First-principles data

We ran HSE06 hybrid DFT on Ca₄HfN₄ (P1̄) and found that its calculated bandgap is 2.15 eV.

We ran r²SCAN+U on NaTl₂WF₆ (C2/m) and found that its electron effective mass m* parallel to the reciprocal axis a* is 0.41 m₀, its electron effective mass me* along the b direction is 0.52 m₀ and its effective electron mass in the c direction is 0.52 m₀.

We ran HSE06 hybrid DFT on Ta3Nb3Te2 (R32) (1 + 1 superlattice) and found that its E_form is -0.18 eV atom⁻¹.

We ran r2SCAN meta-GGA on La3Ni2Cu2Si4 (Immm) and found that its K0 is 103 GPa.

When Ti₂Mo₂Rh (I4/mmm) is calculated with r2SCAN meta-GGA, the bulk resistivity times mean free path along the axis where the product is largest is 54.0 ×10⁻¹⁶ Ω m².

When Rb₂PbCoO₄ (I4̄) is calculated with r²SCAN+U, the distance to the convex hull is 47 meV atom⁻¹, the mass per unit volume is 5.68 g cm⁻³ and the ΔHf (incl. SOC) is -1.333 eV atom⁻¹.

When Ta₄WMoPt₂ (Amm2) is calculated with DFT (PBEsol), the ΘD (elastic) is 280.3 K.

We ran r²SCAN with the coupling to phonons on CrB-type scandium monosilicide and found that its Sommerfeld constant γ from r2SCAN is 2.86 mJ/(mol K²).